Computed values

Q: What does r2SCAN+rVV10 give for Pa6P2Te3S (C2/m)?
A: The absorption cross section per unit volume of a small sphere in water from 400 to 700 nm is 14 μm²/μm³ and the absorption cross section per unit volume of a small sphere in water from 700 to 1350 nm is 9.5 μm²/μm³.

Q: What does r2SCAN meta-GGA give for SnCr4GeN2 (P-6m2)?
A: The partial DOS of Cr 3d states at E_F per eV and Cr atom is 0.18, the partial DOS of Sn 5s states at E_F per eV and Sn atom is 0.010, the partial DOS of Sn 5p states at E_F per eV and Sn atom is 0.11, the partial DOS of Ge 4s states at E_F per eV and Ge atom is 0.011, the partial DOS of Ge 4p states at E_F per eV and Ge atom is 0.15 and the partial DOS of N 2p states at E_F per eV and N atom is 0.024.

Q: What does HSE06 hybrid DFT give for a boron substitutional on carbon paired with an arsenic substitutional on silicon in 4H-carborundum?
A: The association energy (p-type limit, E_F = E_v, positive = bound) is 0.66 eV, the association energy (E_F = E_v + E_g/2, positive = bound) is 1.27 eV, the association energy (n-type limit, E_F = E_c, positive = bound) is 1.27 eV and the association energy (neutral pair from neutral constituents, positive = bound) is 3.81 eV.

Q: What does DFT (PBEsol) give for Ni6Cu2Zn (Fmmm)?
A: The near-Fermi-level density of states (DOS, window half-width ≈ 0.2 eV) is 1.319 states/eV per atom, the degree of spin polarisation around E_F is -56.08 %, the isotropic shear modulus μ (Hill approximation) is 83.24 GPa, the E_VRH is 219.4 GPa, the largest single-site spin moment (m_max) is 0.357 μB and the Poisson's ratio (Hill) is 0.318.

Q: What does r2SCAN+U give for InFeF5 (Immm)?
A: The D_calc is 4.17 g/cm3.

Task: estimate the HSE06 hybrid DFT result for Cr13Mn2S20 (P-1).
Answer: computed band gap 1.03 eV

Q: What does r2SCAN meta-GGA give for Y3CuGeS7 (P63)?
A: The K/μ is 2.03, the longitudinal speed of sound is 5.08 km/s, the shear wave velocity is 2.77 km/s, the average speed of sound is 3.09 km/s, the Debye temperature θ_D is 336 K and the amorphous limit of the lattice thermal conductivity is 0.79 W/(m·K).

Q: What does rVV10 give for C2H6Cl5TaS (Cmc21) (remark: doubtful)?
A: The electron effective mass m* is 4.40 m_0.

Task: estimate the r2SCAN+rVV10 result for Tl3K4Br8 (C2/m).
Answer: nearest-neighbour Tl–Br distance 3.15 angstrom and nearest-neighbour K–Br distance 3.18 angstrom

Task: estimate the r2SCAN meta-GGA result for Y8CSe4S3 (R-3m).
Answer: reflectance at 450 nm 22 %, reflectance at 550 nm 32 %, reflectance at 633 nm 55 % and reflectance at 650 nm 58 %

Task: estimate the r2SCAN+rVV10 result for Pt3Cu3Te8 (R-3m).
Answer: worst-axis resistivity scaling figure of merit ρ_0 × λ 29.7 ×10⁻¹⁶ Ω m²

Task: estimate the r2SCAN meta-GGA result for tungstic oxide (WO3) (P6_3cm) (remark: has imaginary modes).
Answer: most negative vibrational frequency of the lattice -35 1/cm and phonon cutoff frequency 1056 1/cm

Q: What does r2SCAN+rVV10 with HSE06 band edges give for the LaOBr(001) [P4/nmm]/PbBrF(001) [P4/nmm] heterojunction?
A: The E_v(LaOBr) - E_v(PbBrF) is -0.0454 eV and the E_c(LaOBr) - E_c(PbBrF) is 1.72 eV.

Task: estimate the r2SCAN meta-GGA result for FeZr3O (Pm-3m) (lattice fixed to that of Zr3TiO).
Answer: computed band gap 0.00 eV

Task: estimate the HISS result for NiV (Cmmm) (lattice fixed to that of VRh).
Answer: lowest optical-branch frequency at the BZ center (negative for an imaginary mode) -181.4 1/cm

Task: estimate the r2SCAN+U result for Fe4As5O13 (P-1).
Answer: bulk modulus 50 GPa

Task: estimate the r2SCAN meta-GGA result for Ta4BaO11 (R32).
Answer: mean net atomic charge of Ba from Bader analysis 1.65 e, mean net atomic charge of Ta from Bader analysis 3.05 e and mean net atomic charge of O from Bader analysis -1.26 e

Task: estimate the r2SCAN meta-GGA result for CuPt5Sc4 (P4/mmm).
Answer: bulk modulus 160 GPa

Task: estimate the r2SCAN meta-GGA result for VCr2S4 (C2/m).
Answer: elastic tensor component C44 65.8 GPa, elastic tensor component C55 58.9 GPa, elastic tensor component C66 61.1 GPa, elastic tensor component C15 -14.1 GPa, elastic tensor component C25 6.1 GPa and elastic tensor component C35 9.3 GPa

Task: estimate the r2SCAN meta-GGA result for Mg2Ca7N6 (C2/m).
Answer: rigidity modulus 45.9 GPa, tensile modulus 116 GPa, Poisson's ratio (μ) 0.26, D_calc 2.82 g/cm3, bulk modulus of elasticity 79.6 GPa and universal elastic anisotropy index 1.3

Task: estimate the GW (G0W0@HSE06) result for Li2SiS3 (Cmc21) (at 8 GPa).
Answer: computed minimum vertical band gap 5.337 eV

Q: What does r2SCAN+rVV10 give for amorphous germanium-tellurium-selenium (30 at.% Ge, 54 at.% Te and 16 at.% Se) (remark: a learned potential made the glass)?
A: The material density is 5.142 g/cm3, the tensile modulus is 19.078 GPa, the mean coordination number is 2.617, the average bond distance is 2.597 angstrom and the E_form is -0.003 eV/atom.

Task: estimate the r2SCAN meta-GGA result for a (221)-oriented surface of Ni4CoLa (Cmmm).
Answer: surface energy γ 1.79 J m-2

Task: estimate the HSE06 + spin-orbit coupling result for mercury indium selenide (HgIn2Se4) (I-4).
Answer: Seebeck coefficient S of the undoped material at 900 K -539 μV K⁻¹